First-principles data

[r2SCAN meta-GGA] Co3AuN (#115) (remark: not the ground state): magnetic moment per formula unit = 0.00 μB
[r2SCAN meta-GGA] InB3P4 (#121): magnetic moment per formula unit = 0.00 μB
[r2SCAN meta-GGA] ReMnRh2 (#123): magnetic moment per formula unit = 0.00 μB
[PBEsol+U] TmZnSn2 (#129) (remark: other calculations of this phase find no net moment): magnetic moment per formula unit = 1.06 μB
[r2SCAN meta-GGA] Ba4Cu3Te3 (#164): magnetic moment per formula unit = 0.00 μB
[r2SCAN+rVV10] HfInBiSe (#15): magnetic moment per formula unit = 0.00 μB
[r2SCAN+D3] BaSr3SbI5 (#8): magnetic moment per formula unit = 0.00 μB
[GGA-PBE] LaPd (I41/amd): magnetic moment per formula unit = 0.00 μB